First-principles data

Calculations on La₃Ag₂Ga₄ (C2/m) with r²SCAN yield a reflectance at 450 nm of 53 %, a reflectance at 550 nm of 55 %, a reflectance at 633 nm of 59 % and a reflectance at 650 nm of 59 %.
With r²SCAN, we obtain for Rh₆IrCu (P4/mmm) a reflectance at 450 nm of 75 %, a reflectance at 550 nm of 79 %, a reflectance at 633 nm of 81 % and a reflectance at 650 nm of 81 %.
With r²SCAN, we obtain for Mg5Pt2Ag (Pbam) a reflectance at 450 nm of 67 %, a reflectance at 550 nm of 80 %, a reflectance at 633 nm of 84 % and a reflectance at 650 nm of 84 %.
With r²SCAN, we obtain for AuGaAl (F-43m) a reflectance at 450 nm of 51 %, a reflectance at 550 nm of 32 %, a reflectance at 633 nm of 55 % and a reflectance at 650 nm of 60 %.